{"compound": "La₃Cu₂Ge₄", "space_group": "P6̄2m, No. 189", "method": "r2SCAN", "net magnetic moment [μB/atom]": 0.1}
{"compound": "MgSiN₂", "space_group": "P4̄m2, No. 115", "method": "r2SCAN", "net magnetic moment [μB/atom]": 0.0}
{"compound": "Sc₅Si₂Sb", "space_group": "I4/mcm, No. 140", "method": "r2SCAN", "net magnetic moment [μB/atom]": 0.3}
{"compound": "Zn(C2H3O2)2·2H2O", "space_group": "C2/c", "method": "r²SCAN+rVV10", "net magnetic moment [μB/atom]": 0.0}
{"compound": "Sr₃AuPO₂", "space_group": "Cmme, No. 67", "method": "r2SCAN", "net magnetic moment [μB/atom]": 0.0}
{"compound": "Na2Ag2UTe4", "space_group": "C2/m", "method": "r²SCAN+rVV10", "net magnetic moment [μB/atom]": 0.0}
{"compound": "Mg₅CoS₆", "space_group": "C2/m, No. 12", "method": "r2SCAN", "net magnetic moment [μB/atom]": 0.2}
{"compound": "BaVNiP₂", "space_group": "I4̄m2, No. 119", "system": "+2% biaxial strain parallel to (001)", "method": "HSE06", "net magnetic moment [μB/atom]": 0.2}